DFT results

Th5Pb2O12 [#12] was studied in PBEsol, harmonic, at constant volume, where its harmonic Cv(298 K) from PBEsol equals 397 J/(mol K).
Within PBEsol, harmonic, at constant volume, PdYP [#194] (at: A) is found to have a harmonic Cv(298 K) from PBEsol of 69.6 J/(mol K).
Within PBEsol, harmonic, at constant volume, CsCl-type GaNi is found to have a harmonic Cv(298 K) from PBEsol of 47.4 J/(mol K).
sodium metatantalate (NaTaO3) [#148] was studied in PBEsol, harmonic, at constant volume, where its harmonic Cv(298 K) from PBEsol equals 96.5 J/(mol K).
Be3Pt2Mg3 [#166] (element: Pt) was studied in PBEsol, harmonic, at constant volume, where its harmonic Cv(298 K) from PBEsol equals 170.4 J/(mol K).
Within PBEsol, harmonic, at constant volume, LaC6 [#194] is found to have a harmonic Cv(298 K) from PBEsol of 81.9 J/(mol K).
Ga4MgNa [#187] was studied in PBEsol, harmonic, at constant volume, where its harmonic Cv(298 K) from PBEsol equals 142.8 J/(mol K).
BiAgOSe [#129] was studied in PBEsol, harmonic, at constant volume, where its harmonic Cv(298 K) from PBEsol equals 93.2 J/(mol K).
Sn2Zn2La [#139] was studied in PBEsol, harmonic, at constant volume, where its harmonic Cv(298 K) from PBEsol equals 121.0 J/(mol K).
RuNbSb [#216] (element: Sb) was studied in PBEsol, harmonic, at constant volume, where its harmonic Cv(298 K) from PBEsol equals 69.9 J/(mol K).
Within PBEsol, harmonic, at constant volume, InCsPo2 [#140] is found to have a harmonic Cv(298 K) from PBEsol of 98.4 J/(mol K).
Within PBEsol, harmonic, at constant volume, Zn2Cu2Y5Ca3 [#123] (element: Ca) is found to have a harmonic Cv(298 K) from PBEsol of 292 J/(mol K).
TlRhSnBr6 [R3] was studied in PBEsol, harmonic, at constant volume, where its harmonic Cv(298 K) from PBEsol equals 217.8 J/(mol K).
Zn2GaSbN4 [I-4] (element: Sb) was studied in PBEsol, harmonic, at constant volume, where its harmonic Cv(298 K) from PBEsol equals 148.8 J/(mol K).
L12 InLa3 [#221] was studied in PBEsol, harmonic, at constant volume, where its harmonic Cv(298 K) from PBEsol equals 98.8 J/(mol K).
AlRbCs2F6 [#225] was studied in PBEsol, harmonic, at constant volume, where its harmonic Cv(298 K) from PBEsol equals 219 J/(mol K).